Calculated properties

- Si3GeO8 (space group Immm): PET-OMAD-S (machine-learned potential) volume 8 Å³ per atom
- Mg3BiSb (space group C2/m): PBE volume 27 Å³ per atom
- Fe2InSn3 (space group No. 42): PBE volume 19 Å³ per atom
- TbOCl (space group No. 129): PBE volume 17 Å³ per atom